Calculated properties

K2CaZr(C2O4)4·8H2O (I-4)
functional: r2SCAN and r2SCAN+rVV10
remark: signs depend on the cell's orientation
electronic contribution to the Pockels coefficient r13: -0.32 pm/V
electronic contribution to the Pockels coefficient r51: -0.32 pm/V
electronic contribution to the Pockels coefficient r41: -0.05 pm/V
electronic contribution to the Pockels coefficient r63: -0.05 pm/V

CdO (cadmium(II) oxide) (R3m), at 300 K
functional: DFT (r2SCAN)
heat-carrier mean free path (median): 26 nm
median vg (heat carriers): 1.8 km s⁻¹
median τph (heat carriers): 14 ps

AgNb3Se6 (Cmc21)
functional: hybrid DFT (HSE06)
theoretical energy gap: 0.00 eV

Ti4CrIn3 (P4/mmm)
functional: DFT (r2SCAN)
CIE L*: 76
a* (CIELAB colour): 0.00
yellowness (b*): 2
C*: 2

Ti2FeRh (Fm-3m)
functional: DFT (r2SCAN)
cell volume per atom: 14.1 Å³/atom

BaBAsO5 (P3121), (10-10) slab
functional: DFT (r2SCAN)
surface ionisation energy I at the semilocal level: 7.29 eV
surface semilocal EA: 2.71 eV

Tl3YAc2S6 (C2/m)
functional: r2SCAN+rVV10
number of 6s electrons per thallium atom in filled states: 1.9
occupied Tl 6s band center relative to the valence band maximum: -4.28 eV
number of 6p electrons per thallium atom in filled states: 0.9
number of 4d electrons per yttrium atom in filled states: 1.7
number of 6d electrons per actinium atom in filled states: 1.8
number of 5f electrons per actinium atom in filled states: 0.5

Tl3SbS3 (R3m), electrons
functional: HSE06 + spin-orbit coupling
highest power factor normalised by the relaxation time at room temperature: 8.8 ×10¹⁰ W/(m K² s)
highest power factor normalised by the relaxation time at 600 K: 25 ×10¹⁰ W/(m K² s)
highest power factor normalised by the relaxation time at 900 K: 41 ×10¹⁰ W/(m K² s)

Ni3(PO4)(P2O7) (P21/c)
functional: r2SCAN+U
density-of-states mass of conduction electrons: 5.9 m₀
effective density of states in the conduction band at room temperature: 3.6e+20 cm^-3
separation between the lowest conduction band and the next one of the same spin: 0.01 eV
hole mass: 13 m₀
density-of-states mass md* for holes: 9.6 m₀
effective valence band density of states (300 K): 7.4e+20 cm^-3

LiBSe2 (I-42d)
functional: DFT-PBEsol
remark: without LO-TO splitting
highest Γ-point phonon frequency: 613 cm^-1

G-phase Zr6Ni16Ge7
functional: DFT (r2SCAN)
number of 4p electrons per germanium atom in filled states: 3.3
centre of gravity of the occupied Ge 4p states with respect to the Fermi energy: -4.33 eV

ordered Sc0.5In0.5N (R3m), -1.5% biaxial strain in the (0001) plane, other dimensions held
functional: AM05
theoretical energy gap: 1.29 eV

Mg2In8Al (P4/mmm)
functional: DFT (r2SCAN)
hyperbolic bandwidth: 0.00 eV
mean ε2 over 800–2500 nm (interband only, no Drude term): 81

CeBr3Cl (Imma)
functional: hybrid DFT (HSE06)
theoretical energy gap: 1.93 eV

Al4NAs2Sb (I-4)
functional: DFT-PBEsol
E_form: -0.42 eV per atom

Ir2PtZn8 (Cmmm)
functional: DFT (r2SCAN)
number of 5d electrons per iridium atom in filled states: 8.6
centre of gravity of the occupied Ir 5d states with respect to the Fermi energy: -2.87 eV
number of 5d electrons per platinum atom in filled states: 9.4
centre of gravity of the occupied Pt 5d states with respect to the Fermi energy: -3.57 eV
number of 3d electrons per zinc atom in filled states: 10
centre of gravity of the occupied Zn 3d states with respect to the Fermi energy: -7.48 eV

19H-carborundum
functional: DFT (r2SCAN)
mean polar LO phonon energy: 121 meV

wurtzstannite copper cadmium germanium sulfide, aluminum substituting for germanium, in the growth that favours it most
functional: r2SCAN with HSE06 band edges
formation energy E_f of the defect with charge 0 for a Fermi level at the top of the valence band: 1.02 eV
formation energy E_f of the defect with charge -1 for a Fermi level at the top of the valence band: 1.11 eV

Ta6Rh5Pt (Immm)
functional: DFT (r2SCAN)
C44: 123 GPa
C55: 138 GPa
C66: 121 GPa

Mn2TaGa (P4/mmm)
functional: DFT (r2SCAN)
unscreened free-carrier plasma energy ħω_p: 3.05 eV
smallest principal value of unscreened ħω_p: 1.39 eV
position of the lowest plasmon resonance: 19.36 eV
solar absorptivity of the opaque material: 47 %
visible light transmittance of a 10 nm film: 20 %
hyperbolic bandwidth: 0.00 eV

CaZr5N6 (C2/m), (010) slab, 9.7 Å film
functional: DFT (LDA)
remark: doubtful: it includes the strain energy of another functional's geometry
surface energy σ: 3.56 J m⁻²

cubic RbBH4 (F-43m)
functional: DFT-PBEsol
cell volume per atom: 13.4 Å³/atom

AgAlSiS4 (I-4)
functional: hybrid DFT (HSE06)
theoretical energy gap: 3.65 eV

AlB2-type niobium diboride (P6/mmm), at 600 K
functional: DFT (r2SCAN)
remark: metallic, and in good metals electrons carry most of the heat; by r2SCAN, their part is 74 W/(m K) at 300 K; the lattice part leaves out scattering by electrons, so may be too high
κ_lat: 29 W m-1 K-1
κL (isotopically pure): 31 W m-1 K-1
phonon thermal conductivity κph in grains of size 100 nm: 19 W m-1 K-1
phonon thermal diffusivity: 7.3 mm²/s
CV per unit volume: 3.96 MJ/(m³ K)
heat-capacity-weighted anharmonic linewidth (% of frequency): 1.1

Ca2CuO2I (R-3m)
functional: hybrid DFT (HSE06)
theoretical energy gap: 3.64 eV

MgSn3Te4 (P4/mmm), (001) surface, ending in half a plane of SnTe over Sn
functional: r2SCAN+rVV10
direction-averaged surface stress (tensile positive): 0.4 N/m

SrMgZn2F8 (Cmmm)
functional: DFT (r2SCAN)
EFG tensor eigenvalue Vzz for Sr: 8.23 ×10²¹ V/m²
(Vxx − Vyy)/Vzz at the Sr site: 0.24
magnitude of CQ(Sr): 60.7 MHz
highest-frequency Sr NQR line: 10.1 MHz
EFG tensor eigenvalue Vzz for Mg: 0.97 ×10²¹ V/m²
(Vxx − Vyy)/Vzz at the Mg site: 0.51

Zr3Ni5 (P4/mmm)
functional: DFT (r2SCAN)
shortest Zr–Ni distance: 2.58 Å

TbY2AuZn2 (P-3m1)
functional: DFT-PBEsol
E_form: -0.51 eV per atom

NaPbLaRh6B7N7Te12 (P3)
functional: r2SCAN+rVV10
E_form: -0.87 eV per atom

Y5PdCu4 (P4/mmm), (110) slab, 4.9 Å film
functional: DFT (r2SCAN)
theoretical energy gap: 0.00 eV

ScI3 (scandium triiodide) (R-3)
functional: r2SCAN+rVV10
shortest Sc–I distance: 2.88 Å